Compound	Symmetry	Method	Remark	Result
Mg2Sr2P3	C2/m	r²SCAN with spin–orbit coupling	The undoped crystal's own electrons and holes change the coefficient by 10 μV/K or more up to 10¹⁹ per cm³ at 900 K, and the second set's often at heavier doping and lower temperature too. Those values hang on the gap, and on giving electrons and holes the same relaxation time. r2SCAN usually makes a gap too narrow. HSE06 gives these bands a gap of 1.10 eV	600 K thermoelectric power (TEP) without doping -38 μV/K
AgVTeO6	P-31c	HSE06 with spin–orbit coupling	-	600 K thermoelectric power (TEP) without doping -307 μV/K; 900 K thermoelectric power (TEP) without doping -255 μV/K
Au2PdF6	P-1	HSE06 with spin–orbit coupling	-	900 K thermoelectric power (TEP) without doping -868 μV/K
BaLiSb	P63/mmc	r²SCAN with spin–orbit coupling	The undoped crystal's own electrons and holes change the coefficient by 10 μV/K or more up to 10¹⁸ per cm³ at 900 K, and the second set's often at heavier doping and lower temperature too. Those values hang on the gap, and on giving electrons and holes the same relaxation time. r2SCAN usually makes a gap too narrow. HSE06 gives these bands a gap of 1.04 eV	thermoelectric power of the undoped crystal parallel to the a axis at 600 K -148 μV/K; thermoelectric power of the undoped crystal parallel to the a axis at 900 K -114 μV/K; intrinsic Seebeck coefficient along the c axis at 600 K 341 μV/K; intrinsic Seebeck coefficient along the c axis at 900 K 200 μV/K
CuGa3As2Se2	P-4m2	HSE06 with spin–orbit coupling	-	thermoelectric power of the undoped crystal parallel to the a axis at 600 K -540 μV/K; thermoelectric power of the undoped crystal parallel to the a axis at 900 K -361 μV/K; intrinsic Seebeck coefficient along the c axis at 600 K -612 μV/K; intrinsic Seebeck coefficient along the c axis at 900 K -436 μV/K
In2CaP2	R-3m	r²SCAN with spin–orbit coupling	The undoped crystal's own electrons and holes change the coefficient by 10 μV/K or more up to 10¹⁸ per cm³ at 900 K, and the second set's often at heavier doping and lower temperature too. Those values hang on the gap, and on giving electrons and holes the same relaxation time. r2SCAN usually makes a gap too narrow. HSE06 gives these bands a gap of 1.12 eV	600 K thermoelectric power (TEP) without doping 75 μV/K; 900 K thermoelectric power (TEP) without doping 57 μV/K
In4GeS3	I4/mmm	r²SCAN with spin–orbit coupling	The undoped crystal's own electrons and holes change the coefficient by 10 μV/K or more up to 10²¹ per cm³ at 300 K, up to 10²¹ at 600 K and up to 10²¹ at 900 K, and the second set's often at heavier doping and lower temperature too. Those values, of which some even have their sign reversed, hang on the overlap, and on giving electrons and holes the same relaxation time. r2SCAN can close a real gap. HSE06 gives these bands no gap	300 K thermoelectric power (TEP) without doping -3 μV/K; 600 K thermoelectric power (TEP) without doping -5 μV/K; 900 K thermoelectric power (TEP) without doping -8 μV/K
MgCaSrP2	Cmc21	HSE06 with spin–orbit coupling	-	900 K thermoelectric power (TEP) without doping -361 μV/K